DFT results

Compound & Space group & Theory & Result \\
\hline
RuCo3 & P-6m2 & DFT (PBEsol) & unit cell volume 44.86 Å³; number of formula units Z 1; volume per atom 11.22 Å³ \\
Mn$_{6}$Ru$_{2}$Pt & I4/mmm & r2SCAN meta-GGA & volume of the unit cell 253.8 Å³; number of formula units Z 2; volume per atom 14.10 Å³ \\
Nb$_{2}$Mo$_{2}$C$_{3}$ & C2/m & r2SCAN meta-GGA & cell volume V (14 atoms) 169.8 Å³ \\
RbGeI$_{3}$ & Pm-3m & DFT (PBE) & unit cell volume (5 atoms) 214.3 Å³ \\
FeAl$_{2}$ & Fddd & r2SCAN meta-GGA & volume of the conventional unit cell (48 atoms) 680.2 Å³; volume per atom 14.17 Å³ \\
KCO$_{3}$ & R-3c & DFT-LDA & volume of the unit cell (hexagonal axes) 466.1 Å³; number of atoms in the cell 30 \\
LuBO$_{3}$ & Pmmn & DFT (PBEsol) & volume of the unit cell (Z = 2) 116.3 Å³ \\
MgPb$_{2}$I$_{6}$ & C2/m & HSE06+D3 & cell volume V 750.3 Å³; number of formula units Z 2; volume per atom 41.68 Å³ \\
hcp Y & P63/mmc & MACE-MPA-0 (machine-learned potential) & volume of the conventional unit cell 64.87 Å³; number of atoms in the cell 2; volume per atom 32.44 Å³ \\
ordered NaIn$_{0.5}$Al$_{0.5}$Se$_{2}$ & I-4 & HSE06 hybrid DFT & cell volume 455.5 Å³; number of atoms in the cell 16 \\
La5RhAu2N & Cmc21 & r2SCAN meta-GGA & conventional cell volume 1004 Å³; number of atoms in the cell 36 \\
KLi$_{2}$AlH$_{6}$ & I4/mmm & r2SCAN meta-GGA & cell volume V (40 atoms) 511.6 Å³ \\
Sc2RhIn & P4/mmm & r2SCAN meta-GGA & unit cell volume 78.32 Å³; number of formula units Z 1 \\
Hf$_{3}$S$_{5}$Se & Cm & rVV10 & unit cell volume (Z = 2) 419.3 Å³ \\
TiTaGe2 & R-3m & DFT (PBE) & unit cell volume (hexagonal axes) 214.0 Å³; number of formula units Z 3 \\
TiNbB2 & Pm & rev-vdW-DF2 & unit cell volume (Z = 1) 43.83 Å³ \\